TiSi3O8 (space group Immm, #71); rigid-ion Morse (force field); volume of the conventional unit cell: 213.0 Å³; number of formula units Z: 2; volume per atom: 8.876 Å³
ZnH2O (space group P3m1, #156); r2SCAN+rVV10; volume of the conventional unit cell: 39.60 Å³; number of formula units Z: 1
WSnO5 (space group Pc, #7); PET-MAD-S 1.6 (machine-learned potential); volume of the conventional unit cell (Z = 2): 189.8 Å³
NiCo2PtGe2 (space group Pmm2, #25); r2SCAN (remark: doubtful); volume of the conventional unit cell (Z = 1): 78.35 Å³; volume per atom: 13.06 Å³
LaAu2Al2 (space group I4/mmm); PBEsol; volume of the conventional unit cell (Z = 2): 205.7 Å³
IrTa2Ge2 (space group P4/mbm, #127); BEEF-vdW; volume of the conventional unit cell (Z = 2): 163.4 Å³
Mn4SiB (space group P3m1, #156); r2SCAN; volume of the conventional unit cell: 69.30 Å³; number of formula units Z: 1
rock-salt LaTe (space group Fm-3m); LAK; volume of the conventional unit cell (Z = 4): 287.8 Å³